First-principles data

Formula  Space group  Theory  Formation energy [eV per atom]
LaMg2Au4In  #166  r2SCAN  -0.6